Simulation summary

PET-OMat-S (machine-learned potential) gives Na2AlScTe4 (P2/m) a volume of the unit cell (Z = 1) of 229.9 Å³. r²SCAN predicts that HfTi2N4 (Pnma, #62) has a volume of the conventional unit cell (28 atoms) of 286.2 Å³ and a volume per atom of 10.22 Å³. r2SCAN+D3(BJ) predicts that Al5GaTe6 (Cm, #8) has a volume of the conventional unit cell of 748.2 Å³, a number of atoms in the cell of 24 and a volume per atom of 31.17 Å³. r2SCAN+D3(BJ)-ATM+SOC predicts that AcRhH6 (R-3m) has a conventional cell volume (hexagonal axes, 24 atoms) of 239.2 Å³. PBE+U predicts that NaLi3V4O12 (C2, #5) has a volume of the unit cell of 677.6 Å³ and a number of formula units Z of 2. GGA-PBE gives Ag2CuSn (P3m1, #156) a unit cell volume of 74.63 Å³ and a number of atoms in the cell of 4. GGA-PBEsol gives low-cristobalite AlPO4 a cell volume V (Z = 4) of 363.8 Å³ and a volume per atom of 15.16 Å³. rev-vdW-DF2 gives FePbO3 (R-3, #148) a conventional cell volume (hexagonal axes) of 437.8 Å³, a number of atoms in the cell of 30 and a volume per atom of 14.59 Å³. PET-OMAD-S+D3(BJ) (machine-learned potential) gives IF5 (Cmc21) (remark: doubtful: it relaxed to a cell whose proportions differ from the given one's by over 8%) a conventional cell volume (24 atoms) of 403.2 Å³. r²SCAN gives CsAlTe2 (Ama2, #40) a unit cell volume (16 atoms) of 742.0 Å³. GGA-PBE predicts that Hf3Si3N8 (Pm, #6) has a unit cell volume of 190.4 Å³, a number of formula units Z of 1 and a volume per atom of 13.60 Å³. r²SCAN gives Ti3V2Ge3 (P63/mcm, #193) a unit cell volume of 242.2 Å³, a number of formula units Z of 2 and a volume per atom of 15.14 Å³. HSE predicts that KHgTlTe (F-43m) has a volume of the conventional unit cell (Z = 4) of 556.7 Å³. vdW-DF-cx gives PdPt4 (C2/m, #12) a unit cell volume (10 atoms) of 149.7 Å³ and a volume per atom of 14.97 Å³. GGA-PBEsol gives Mg6SiGe3 (Amm2, #38) a cell volume V of 391.3 Å³ and a number of formula units Z of 2. LDA gives InTlSe2 (R3m, #160) a volume of the unit cell (hexagonal axes, Z = 3) of 296.0 Å³. GGA-PBE gives Li2WO4 (Fd-3m, #227) a unit cell volume of 625.5 Å³, a number of formula units Z of 8 and a volume per atom of 11.17 Å³. r²SCAN predicts that Ti2TaN2 (C2/m, #12) has a conventional cell volume (Z = 12) of 688.2 Å³ and a volume per atom of 11.47 Å³. GGA-PBEsol gives Hf3Co3Ge2Si (P-62m) a unit cell volume of 129.6 Å³ and a number of formula units Z of 1. HSE12s gives CoPt3 (C2/m, #12) a unit cell volume of 118.5 Å³ and a number of formula units Z of 2. GGA-PBEsol gives Sr5CaO6 (C2/m, #12) a unit cell volume of 392.8 Å³ and a number of atoms in the cell of 24. r²SCAN gives Au2InPdSb2 (R3m, #160) a conventional cell volume (hexagonal axes, Z = 3) of 416.3 Å³ and a volume per atom of 23.13 Å³. EAM (force field) predicts that ZrTiPd6 (P63/mmc) has a unit-cell volume of 262.4 Å³ and a number of atoms in the cell of 16. r²SCAN predicts that Ta3Mo2Si2N8 (P63/mmc) has a cell volume of 317.7 Å³ and a number of atoms in the cell of 30.